Computed values

tetragonal AgNiGaAl (P4mm, #99)
functional: PBEsol+DMFT
electronic heat capacity coefficient γ: 2.636 mJ/(mol K²)

Ti2NbGe2Si4 (C222)
functional: PBEsol+DMFT
electronic heat capacity coefficient γ: 7.389 mJ/(mol K²)

cubic CrSn (P2_13, #198), fixed CrGe cell
functional: PBEsol+DMFT
electronic heat capacity coefficient γ: 13.024 mJ/(mol K²)

tetragonal NaFeP (P4/nmm, #129)
functional: PBEsol+DMFT
electronic heat capacity coefficient γ: 3.696 mJ/(mol K²)

rhombohedral Ni4Ag (R-3m, #166), fixed Pd4Ag cell
functional: PBEsol+DMFT
electronic heat capacity coefficient γ: 179.90 mJ/(mol K²)

rhombohedral Pd2AuBi4 (R-3m, #166)
functional: PBEsol+DMFT
electronic heat capacity coefficient γ: 6.230 mJ/(mol K²)

trigonal Ni7SnAl4 (P-3m1, #164)
functional: PBEsol+DMFT
electronic heat capacity coefficient γ: 15.19 mJ/(mol K²)

CaCo2B2N (I4/mmm), (100) surface, 5.1 Å film
functional: PBEsol+DMFT
electronic heat capacity coefficient γ: 18.168 mJ/(mol K²)

MoCo5 (P-62m)
functional: PBEsol+DMFT
electronic heat capacity coefficient γ: 42.312 mJ/(mol K²)

rhombohedral PdSnSe2 (R-3m, #166), (11-20) surface, 3.9 Å thick layer
functional: PBEsol+DMFT
electronic heat capacity coefficient γ: 4.644 mJ/(mol K²)

ZrCoPtZn (F-43m)
functional: PBEsol+DMFT
electronic heat capacity coefficient γ: 25.532 mJ/(mol K²)

rhombohedral Ru5Ir2Ni (R-3m, #166), fixed Ru5Co2Ni cell
functional: PBEsol+DMFT
electronic heat capacity coefficient γ: 34.392 mJ/(mol K²)

rhombohedral BiNiO3 (bismuth nickelate) (R3c, #161)
functional: PBEsol+DMFT
electronic heat capacity coefficient γ: 12.410 mJ/(mol K²)

Pd4CdAg2 (Immm)
functional: PBEsol+DMFT
electronic heat capacity coefficient γ: 7.091 mJ/(mol K²)

trigonal Nb2Si3C5 (P3m1, #156)
functional: PBEsol+DMFT
electronic heat capacity coefficient γ: 11.97 mJ/(mol K²)

tetragonal RhCo2Al3 (P4/mmm, #123)
functional: PBEsol+DMFT
electronic heat capacity coefficient γ: 9.750 mJ/(mol K²)